First-principles data

- Ti3CuZn12 in P4/mmm: r2SCAN 3d-projected local density of states at the Fermi level per eV per titanium atom 1.54, 3d-projected local density of states at the Fermi level per eV per copper atom 0.063, 3d-projected local density of states at the Fermi level per eV per zinc atom 0.012
- Hf2MoZn2 in Cmmm: r2SCAN 5d-projected local density of states at the Fermi level per eV per hafnium atom 0.82, 4d-projected local density of states at the Fermi level per eV per molybdenum atom 0.84, 3d-projected local density of states at the Fermi level per eV per zinc atom 0.016
- VNi3Ga2 in P4/mmm: r2SCAN 3d-projected local density of states at the Fermi level per eV per vanadium atom 1.08, 3d-projected local density of states at the Fermi level per eV per nickel atom 0.57, 4s-projected local density of states at the Fermi level per eV per gallium atom 0.039, 4p-projected local density of states at the Fermi level per eV per gallium atom 0.21
- Ti7P4 in C2/m: r2SCAN 3d-projected local density of states at the Fermi level per eV per titanium atom 0.90, 3p-projected local density of states at the Fermi level per eV per phosphorus atom 0.060
- Ti2Mn3Sb2 in R3m: r2SCAN 3d-projected local density of states at the Fermi level per eV per titanium atom 0.54, 3d-projected local density of states at the Fermi level per eV per manganese atom 0.68, 5s-projected local density of states at the Fermi level per eV per antimony atom 0.011, 5p-projected local density of states at the Fermi level per eV per antimony atom 0.13
- TiRu3P2 in Pmc21: r2SCAN 3d-projected local density of states at the Fermi level per eV per titanium atom 0.31, 4d-projected local density of states at the Fermi level per eV per ruthenium atom 0.38, 3p-projected local density of states at the Fermi level per eV per phosphorus atom 0.047
- Cu5P in Cmmm: r2SCAN 3d-projected local density of states at the Fermi level per eV per copper atom 0.12, 3p-projected local density of states at the Fermi level per eV per phosphorus atom 0.55
- Zr2Ta4In3C3 in C2/c: r2SCAN 4d-projected local density of states at the Fermi level per eV per zirconium atom 0.40, 5d-projected local density of states at the Fermi level per eV per tantalum atom 0.49, 5s-projected local density of states at the Fermi level per eV per indium atom 0.010, 5p-projected local density of states at the Fermi level per eV per indium atom 0.14, 2p-projected local density of states at the Fermi level per eV per carbon atom 0.057
- Ag5Au2Ga2 in C2/m: r2SCAN 4d-projected local density of states at the Fermi level per eV per silver atom 0.055, 5d-projected local density of states at the Fermi level per eV per gold atom 0.089, 4s-projected local density of states at the Fermi level per eV per gallium atom 0.095, 4p-projected local density of states at the Fermi level per eV per gallium atom 0.57
- Nb3V3Pt2 in R32: r2SCAN 4d-projected local density of states at the Fermi level per eV per niobium atom 0.63, 3d-projected local density of states at the Fermi level per eV per vanadium atom 1.33, 5d-projected local density of states at the Fermi level per eV per platinum atom 0.34
- YCr2SiC in Cmcm: r2SCAN 4d-projected local density of states at the Fermi level per eV per yttrium atom 0.33, 3d-projected local density of states at the Fermi level per eV per chromium atom 0.62, 3p-projected local density of states at the Fermi level per eV per silicon atom 0.23, 2p-projected local density of states at the Fermi level per eV per carbon atom 0.11
- Y4Pd2Ag in R-3m: r2SCAN 4d-projected local density of states at the Fermi level per eV per yttrium atom 0.76, 4d-projected local density of states at the Fermi level per eV per palladium atom 0.11, 4d-projected local density of states at the Fermi level per eV per silver atom 0.081